Calculated properties

DFT (r2SCAN) predicts that CsPtGa4Sn2 in P4/mmm, tetragonal has a density of 6.65 g/cm³, an energy above competing phases of 52 meV/atom, a cohesive energy of 3.35 eV/atom and a states at Fermi level of 0.31 per eV per atom.